First-principles data

Ir(111) deposited on corundum-type In<sub>2</sub>O<sub>3</sub>(0001) by r2SCAN+rVV10 => spacing 2.36 Å
ordered In<sub>0.5</sub>Al<sub>0.5</sub>N (I-42d), Al antisite on the In site (Al<sub>In</sub>), equilibrated with the crystal's decomposition phases by r2SCAN with HSE06 band edges => formation energy with Fermi level at valence band top (charge +2) 1.08 eV, formation energy with Fermi level at valence band top (charge 0) 0.35 eV